crystal	space group	method	result
Ba$_{3}$PdAg	#63	r²SCAN	elastic constant (C11) 33.6 GPa; elastic constant (C12) 16.9 GPa; elastic constant (C13) 11.9 GPa; elastic constant (C22) 26.4 GPa; elastic constant (C23) 12.7 GPa; elastic constant (C33) 34.6 GPa
Fe$_{4}$ZnGaC$_{2}$	#187	r²SCAN	elastic constant (C11) 338 GPa; elastic constant (C12) 102 GPa; elastic constant (C13) 120 GPa; elastic constant (C33) 322 GPa; elastic constant (C44) 94.0 GPa